HSE06 hybrid DFT gives Bi16SnO19(SO3)7 in P1 a cell volume V (64 atoms) of 953.6 Å³.
r2SCAN meta-GGA gives Zr2Pd2Ag in I4/mmm a volume of the conventional unit cell of 185.0 Å³, a number of formula units Z of 2 and a volume per atom of 18.50 Å³.
DFT (PBEsol) predicts that Y6Rh5Cu in Cmmm has a conventional cell volume of 467.6 Å³ and a number of formula units Z of 2.
MACE-MPA-0 (machine-learned potential) gives trinickel silicide in Fm-3m a cell volume V of 172.6 Å³ and a number of atoms in the cell of 16.